Q: What does HSE12 give for MnN [I4/mmm, #139] (+2% biaxial (001) strain at constant perpendicular cell length)?
A: The net moment is 0.00 μB/atom.

Q: What does r2SCAN meta-GGA give for HfN2U [R-3m, #166]?
A: The net moment is 0.53 μB/atom.